Simulation summary

W2SeTe3 (space group Pm), +1.5% biaxial strain in the (001) plane by r²SCAN+D3(BJ) => distance from tungsten to the furthest atom in its first coordination sphere 2.869 Å, perpendicular strain ε⊥ along the (001) normal -1.788 %
SrAu₂Sn₂ (space group I4/mmm, No. 139) by r²SCAN => shortest Au–Sn distance 2.75 Å, shortest Sr–Au distance 3.66 Å
V₄SnC₂Se (space group P6̄m2, No. 187) by r²SCAN => ρ(300 K) 48.8 micro-ohm cm
Zr₄NiGa (space group P4/mcc, No. 124) by GGA-PBEsol => density of states N(E) averaged over approximately EF ± 0.4 eV 1.230 states/eV per atom
Mn3CoAl4 (space group P4/mmm) by GGA-PBEsol => density of states N(E) averaged over approximately EF ± 0.4 eV 0.550 states/eV per atom, near-EF spin polarization -29.82 %, max. atomic spin moment ms 2.248 μ_B
β-Li₃BN₂, point defect Be_{B}, growth conditions most conducive to defect formation by r²SCAN with HSE06 band edges => E_f(q = 0, EF = E_VBM) 2.23 eV, E_f(q = -1, EF = E_VBM) 3.41 eV
YbZn₃O₄ (space group Cmmm, No. 65) by r²SCAN => Yb local moment 0.32 μ_B
Cs₂Ni(NO₃)₄ (space group P1̄, No. 2) by r²SCAN+U and HSE06 => electronic contribution to the dielectric constant 2.30, ε_ionic 2.57, index of refraction 1.52, birefringence magnitude 0.056, sub-bandgap reflectance 0.042, electronic polarisability 21.9 Å³ per formula unit
Nb gate on a-ZrO₂ by r²SCAN (remark: a learned potential made the glass) => vacuum work function of the separated metal slab 3.86 eV, rigid work of separation 3.21 J m-2
PSeS₃ (space group P2₁/c, No. 14) by r²SCAN+rVV10 => hull distance 64 meV per atom, cohesive energy per atom 3.18 eV/atom, density 2.64 g/cm3
SrGa₂Sb₂O₇ (space group R32, No. 155) by r²SCAN+rVV10 => density 4.83 g/cm3, formation energy ΔEcp relative to the most competing phases 53 meV per atom, cohesive energy per atom 4.80 eV/atom
Y3Ru2In (space group P4/mmm), +1% uniaxial strain along [100] by r²SCAN => volume 22.0 Å^3/atom
Cd₄GeS₆ (space group Cc, No. 9) by r²SCAN => electron effective mass along a direction 9° from [101̄] 0.22 m0, effective electron mass m*e (⊥ to that direction) 0.24 m0
Hf₂Si₂SbTe (space group P4/nmm, No. 129) by r²SCAN+rVV10 => K0 68 GPa
Sn3W(PO4)6 (space group R3) by r²SCAN+rVV10 => shear modulus μ 39 GPa, elastic modulus 95 GPa
ZrNiB₄ (space group Cmmm, No. 65) by r²SCAN => volume 8.9 Å^3/atom